{"compound": "TlBaIO6", "space_group": "P-31c", "method": "r2SCAN", "electric field gradient Vzz at I [×10²¹ V/m²]": 1.44, "EFG asymmetry parameter η at the I site": 0.00, "modulus of the iodine nuclear quadrupole coupling e²Qq/h [MHz]": 23.9, "highest zero-field quadrupole resonance frequency of the I nuclei [MHz]": 7.17, "electric field gradient Vzz at O [×10²¹ V/m²]": 13.7, "EFG asymmetry parameter η at the O site": 0.52}